{"compound": "Li-Ce-Mg compound LiCeMg4", "space_group": "F-43m", "method": "PBE", "unit cell volume (24 atoms) [Å³]": 622.6}
{"compound": "Sb3GaAs4", "space_group": "P3m1", "method": "PBEsol", "unit cell volume (Z = 1) [Å³]": 229.8}
{"compound": "Mg2ZnCu3", "space_group": "R-3m", "method": "LDA", "unit cell volume (hexagonal axes) [Å³]": 247.8, "number of atoms in the cell": 18}
{"compound": "beta-Sb2Te3", "space_group": "C2/m", "method": "LDA", "unit cell volume [Å³]": 621.6, "number of formula units Z": 4}
{"compound": "Cd2SeTe", "space_group": "Cm", "method": "MACE-MPA-0+D3(BJ) (machine-learned potential)", "unit cell volume [Å³]": 510.1, "number of atoms in the cell": 16}
{"compound": "NaBa3N", "space_group": "P63/mmc", "method": "r2SCAN+rVV10", "unit cell volume [Å³]": 426.8, "number of formula units Z": 2, "volume per atom [Å³]": 42.68}
{"compound": "Ni2O3", "space_group": "R-3c", "method": "r2SCAN+U", "unit cell volume (hexagonal axes) [Å³]": 273.3, "number of formula units Z": 6}
{"compound": "NaCoTaO4", "space_group": "Pc", "method": "r2SCAN+U", "unit cell volume [Å³]": 833.0, "number of formula units Z": 10}
{"compound": "Cu2CdSnSe3Te", "space_group": "Cm", "method": "LDA", "unit cell volume [Å³]": 396.7, "number of formula units Z": 2}
{"compound": "Na2BaMnP2O8", "space_group": "P-3m1", "method": "PBEsol", "unit cell volume [Å³]": 176.5, "number of formula units Z": 1}
{"compound": "V-Ni-Ir compound VNi2Ir8", "space_group": "C2/m", "method": "r²SCAN", "unit cell volume (22 atoms) [Å³]": 296.8}
{"compound": "potassium sodium selenide (KNaSe)", "space_group": "Pnma", "method": "r2SCAN+rVV10", "unit cell volume [Å³]": 327.4, "number of atoms in the cell": 12, "volume per atom [Å³]": 27.28}
{"compound": "PtCu15", "space_group": "P-6m2", "method": "HSE06", "unit cell volume [Å³]": 196.3, "number of atoms in the cell": 16}
{"compound": "Ag7(PO4)Te2", "space_group": "R3", "method": "HSE06", "unit cell volume (hexagonal axes) [Å³]": 950.5, "number of formula units Z": 3}
{"compound": "C18H10Te4", "space_group": "P-1", "method": "HSE06+D3(BJ)", "unit cell volume [Å³]": 404.3, "number of atoms in the cell": 32, "volume per atom [Å³]": 12.64}
{"compound": "HfSeN2S", "space_group": "I-4m2", "method": "PET-OMat-S (machine-learned potential)", "unit cell volume (Z = 2) [Å³]": 158.6, "volume per atom [Å³]": 15.86}